Computed values

r²SCAN gives Hf3Au2 (P4/nmm) a total magnetic moment of 0.00 μB/formula unit.

r²SCAN gives YFe2SiC (Cmcm) a total magnetic moment of 0.00 μB/formula unit.

r2SCAN+rVV10 gives Cr$_3$Fe$_3$Ir$_2$N$_2$ (Fmmm) (remark: doubtful: the run may have ended in a false, metastable or unconverged electronic or spin state; another spin order may be lower) a net moment of 17.31 μB/formula unit.

r2SCAN+rVV10 predicts that Ba$_2$NBr (P$\bar{3}$m1) has a net moment of 0.00 μB/formula unit.

PBE predicts that VC (P-6m2) has a magnetic moment of 0.46 μB/formula unit.

r²SCAN predicts that Tb$_3$Zn$_2$Ga (P$\bar{3}$m1) (remark: 4f moments left out) has a net magnetic moment per formula unit of 0.00 μB.

r²SCAN predicts that ZrMn$_6$Si$_6$ (P6/mmm) has a net moment per formula unit of 0.00 μB.

r2SCAN+rVV10 predicts that SrCa4 (P63/mmc) has a magnetic moment of 0.55 μB/formula unit.